Simulation summary

BC4LiN4 (space group P-43m); DFT-r2SCAN; net magnetic moment per formula unit: 0.00 μB
LiCaTiH6 (space group F-43m); DFT-PBE (remark: another spin order may be lower); total magnetic moment per formula unit: 1.00 μB
NiB36N36 (space group P3m1); r²SCAN+rVV10; total spin moment: 0.00 μB/formula unit
Ba2CaCu2O8Tl2 (space group I4/mmm); rev-vdW-DF2; net moment: 0.00 μB/formula unit
MnNi2O4 (space group Fd-3m); DFT-PBE (remark: not the ground state); magnetic moment per formula unit: 6.87 μB
FeGeMo (space group F-43m); r²SCAN+rVV10; total spin moment per formula unit: 0.00 μB
CaO4Ru (space group I4_1/a); MS1 (remark: not the ground state); net magnetic moment: 2.00 μB/formula unit
LiLaSnP2 (space group Pnma); DFT-r2SCAN; magnetic moment: 0.00 μB/formula unit
Cr4GaPdS8 (space group F-43m); DFT (LDA) (remark: another spin order may be lower); total spin moment: 10.93 μB per formula unit
MoOsReSc (space group F-43m); DFT-r2SCAN; total spin moment per formula unit: 0.00 μB
BaSrSi2P4 (space group I-4); HSEsol; magnetic moment: 0.00 μB per formula unit
Bi2O3 (space group C2/c); r²SCANh; magnetic moment: 0.00 μB/formula unit
CaLa31O32S16Se8 (space group Pmm2); DFT-r2SCAN; magnetic moment: 0.00 μB/formula unit
Ge2MoV5 (space group C2); DFT-r2SCAN; magnetic moment: 0.00 μB/formula unit
OSn (space group P2_1/c); optB86b-vdW; magnetic moment per formula unit: 0.00 μB
B2GeO6Pb (space group R-3); DFT-r2SCAN; magnetic moment per formula unit: 0.00 μB
In3Pt2 (space group P-3m1); DFT-r2SCAN; net moment per formula unit: 0.00 μB
Fe4NiPt3 (space group C2/m); HISS; magnetic moment per formula unit: 14.69 μB
S5SeV3 (space group P3m1); DFT-PBEsol (remark: another spin order may be lower); total spin moment: 2.04 μB per formula unit
Co4InP10 (space group R3m); DFT-PBE; magnetic moment per formula unit: 0.00 μB
Bi2KSc3Te2 (space group R-3m); DFT-PBEsol; net moment per formula unit: 0.00 μB
Al2Ir2MnRuZr2 (space group P-4m2); DFT-HSE06 (remark: another spin order may be lower); total magnetic moment: 4.94 μB per formula unit
Mn2Ni3Pd2 (space group C2/m); DFT-PBEsol (remark: another spin order may be lower); net moment: 9.61 μB per formula unit
AlCrS3 (space group Cmc2_1); r²SCAN+rVV10; total spin moment per formula unit: 3.0 μB